Within r2SCAN meta-GGA, Y2Sc2O [P4/mmm, No. 123] is found to have a unit cell volume of 109.3 Å³ and a number of formula units Z of 1.

LaAuZn2Ga [I-4m2, No. 119] was studied in DFT-LDA, where its unit cell volume (Z = 2) equals 189.8 Å³.

Within GGA-PBEsol, Rb2MgO2 [Ibam, No. 72] is found to have a volume of the conventional unit cell of 373.7 Å³, a number of atoms in the cell of 20 and a volume per atom of 18.68 Å³.

CoSn [C2/m] was studied in HSE06 hybrid DFT, where its cell volume V equals 254.4 Å³ and its number of atoms in the cell equals 16.

Within r2SCAN meta-GGA, BaYCuAs2 [R3m] is found to have a unit cell volume (hexagonal axes) of 751.8 Å³ and a number of atoms in the cell of 30.

Within GGA-PBEsol, AuAl [R-3m, No. 166] is found to have a unit cell volume (hexagonal axes, 6 atoms) of 99.44 Å³.

Within GGA-PBEsol, hexagonal lanthana is found to have a unit cell volume (5 atoms) of 79.81 Å³.

RbZnP [P63/mmc] was studied in HSE06 hybrid DFT, where its unit cell volume equals 159.4 Å³ and its number of atoms in the cell equals 6.

zinc-blende magnesium sulfide was studied in GGA-PBEsol, where its cell volume equals 180.2 Å³ and its number of formula units Z equals 4.

Within GGA-PBE, Ba2ZrTiO6 [Fm-3m, No. 225] is found to have a cell volume V of 560.7 Å³ and a number of formula units Z of 4.

Within r2SCAN meta-GGA, Ba2SrH3O3Br3 [R3, No. 146] is found to have a cell volume (hexagonal axes) of 763.9 Å³ and a number of formula units Z of 3.

BaLaInO4 (barium lanthanum indate) [Pca21, No. 29] was studied in r2SCAN meta-GGA, where its volume of the conventional unit cell (Z = 4) equals 459.2 Å³.

Within optB88-vdW, Mn3Rh [Pm-3m, No. 221] is found to have a unit cell volume of 46.21 Å³, a number of formula units Z of 1 and a volume per atom of 11.55 Å³.

HfTiO4 [Pc] was studied in GGA-PBEsol, where its unit-cell volume (12 atoms) equals 128.7 Å³ and its volume per atom equals 10.73 Å³.

Na2Ni3Se4 [Fmmm, No. 69] was studied in r2SCAN meta-GGA, where its volume of the unit cell (36 atoms) equals 732.6 Å³.

spinel AlV2O4 [Fd-3m, No. 227] was studied in r2SCAN meta-GGA, where its unit cell volume (Z = 8) equals 560.6 Å³.

Within r2SCAN+U, MgVP2O7 [P21/c, No. 14] is found to have a unit cell volume of 494.1 Å³, a number of atoms in the cell of 44 and a volume per atom of 11.23 Å³.

Within MACE-MPA-0 (machine-learned potential), Zr4NiSn [I422] is found to have a conventional cell volume (12 atoms) of 250.3 Å³.

Within MACE-MPA-0 (machine-learned potential), AgCuZn4 [P4/mmm, No. 123] is found to have a conventional cell volume of 105.3 Å³, a number of atoms in the cell of 6 and a volume per atom of 17.55 Å³.

Within DFT-LDA, 1T-tin diselenide [P-3m1, No. 164] (remark: doubtful: it relaxed to a cell whose proportions differ from the given one's by over 8%) is found to have a conventional cell volume of 74.56 Å³ and a number of formula units Z of 1.

Ca6Mg7H26 [C2/m] was studied in r2SCAN meta-GGA, where its unit cell volume (Z = 2) equals 844.7 Å³ and its volume per atom equals 10.83 Å³.

Within GGA-PBEsol, LiGaPb2O6 [P-31m] is found to have a unit cell volume (10 atoms) of 117.8 Å³ and a volume per atom of 11.78 Å³.

RbO [P-62m, No. 189] was studied in DFT-LDA, where its conventional cell volume equals 229.6 Å³, its number of atoms in the cell equals 12 and its volume per atom equals 19.14 Å³.

Within GGA-PBE, In5PAs4 [R3m] is found to have a unit cell volume (hexagonal axes) of 869.4 Å³ and a number of formula units Z of 3.